DFT results

W2V4C5Si (P3m1) by GGA-PBEsol (remark: without LO-TO splitting) → top optical phonon 730 cm-1
YAlSi (I4_1md, no. 109) by r²SCAN → electrons per atom (filled shells, Y 4d) 2.3, band centre from the Fermi level (filled shells, Y 4d) -2.52 eV, electrons per atom (filled shells, Al 3p) 2.2, band centre from the Fermi level (filled shells, Al 3p) -4.05 eV, electrons per atom (filled shells, Si 3p) 3.1, band centre from the Fermi level (filled shells, Si 3p) -3.71 eV
HfPdSb (Pnma, no. 62), Cu in dilute solid solution by r²SCAN (remark: it replaces Sb) → heat of solution at saturation -0.15 eV, change of volume -6.3 Å³ per solute atom
LiCuO (I4/mmm, no. 139), temperature: 300, carriers: holes, doping: 19 by AMSET, without screening, in r2SCAN with spin-orbit coupling → mobility of holes at 300 K by AMSET 13 cm²/(V s), Seebeck coefficient with 10¹⁹ holes per cm³ at 300 K by AMSET 416 μV/K, peak power factor with holes at 300 K by AMSET 2.9 μW/(cm K²)
alpha-SnO (P4/nmm), Ga on Sn's site next to a vacancy of O by r²SCAN → binding energy (positive if they attract) (Ga_Sn(-1) + v_O(+2) → Ga_Sn–v_O(+1)) 0.72 eV, binding energy (positive if they attract) (Ga_Sn(-1) + v_O(0) → Ga_Sn–v_O(-1)) 0.18 eV
La2InGaSe5 (Cmc21) by HSE → calculated least direct gap 1.00 eV, calculated band gap with spin-orbit coupling 0.90 eV
Cs2Nd2PaS6 (C2/m) by HSE (remark: 4f levels left out) → calculated least direct gap 1.83 eV
(NH4)2CuCl4·2H2O (P4_2/mnm, no. 136) by HSE → calculated least direct gap 3.43 eV
GaRuO4 (I4_1md, no. 109) by r²SCAN → largest atomic moment 1.40 μB, magnetisation 0.00 T, lead of parallel spins over the best other order -149 meV per magnetic atom
Cs2Lu7CCl18 (R-3) by r2SCAN+rVV10 → electrons per atom (filled shells, C 2p) 3.5, band centre from the Fermi level (filled shells, C 2p) -3.29 eV, electrons per atom (filled shells, Cl 3p) 5.4, band centre from the Fermi level (filled shells, Cl 3p) -5.75 eV
Sr3Te2Se (Immm, no. 71), T = 600 K by r2SCAN+rVV10 → lattice thermal conductivity within one 100 nm grain (a) 2.1 W/(m K), lattice thermal conductivity within one 100 nm grain (b) 2.4 W/(m K), lattice thermal conductivity within one 100 nm grain (c) 2.0 W/(m K)
Ca10V6O25(11-22) surface (P-6, no. 174) by r²SCAN → surface energy 0.79 J/m2
Y3PdPt8 (R3m) by r²SCAN → interband ε2 (3 eV) 13, interband ε2 (5 eV) 6.9
LiVF4 (P2_1/c, no. 14) by r²SCAN (remark: the magnetic order is undecided) → net moment 0.33 μB/atom
ThTl2Po3 (C2/m, no. 12) by r2SCAN+rVV10 → field gradient Vzz (Th) -2.46 ×10²¹ V/m², field gradient's asymmetry (Th) 0.18, quadrupole coupling size (Th) 185 MHz, highest NQR line (Th) 55.1 MHz
SrRuRhB2 (I-4m2, no. 119) by r²SCAN → states at the Fermi level per eV per atom of its element (Sr 4d) 0.30, states at the Fermi level per eV per atom of its element (Ru 4d) 0.47, states at the Fermi level per eV per atom of its element (Rh 4d) 0.29, states at the Fermi level per eV per atom of its element (B 2p) 0.22
SrAgScTe3 (Cmcm, no. 63) by r2SCAN+rVV10 → mean electron mass 0.76 m_e
Ba2PoO (P4/nmm, no. 129) by r2SCAN+rVV10 → hole mass (in the ab plane) 2.6 m_e, hole mass (along c) 0.37 m_e
Ba4NiTa10O30 (C2, no. 5) by r2SCAN+U → electrons per atom (filled shells, Ba 5p) 5.9, band centre from the valence band top (filled shells, Ba 5p) -10.78 eV, electrons per atom (filled shells, Ni 3d) 8.2, band centre from the valence band top (filled shells, Ni 3d) -3.17 eV, electrons per atom (filled shells, Ta 5d) 2.3, band centre from the valence band top (filled shells, Ta 5d) -3.92 eV
Au3AsTe4 (I-42m, no. 121), under biaxial strain of +2.25% in the (001) plane, other dimensions fixed by v2-sregTM → calculated band gap 0.00 eV
Rh2Ni (Immm, no. 71) by r²SCAN → energy of formation 0.05 eV/atom
La4Ni2Zn2BC (I4/mmm, no. 139) by HSE → calculated band gap 0.00 eV
TaAsSe (Pbcm, no. 57) by HISS → volume 18.9 Å³/atom
Ca3Mg2Ag (P4/mmm) by r²SCAN → shear modulus 13.5 GPa, Young's modulus 35.2 GPa, Poisson ratio 0.30, density 2.63 g/cm³, hydrostatic bulk modulus 29.6 GPa, universal anisotropy index 2.3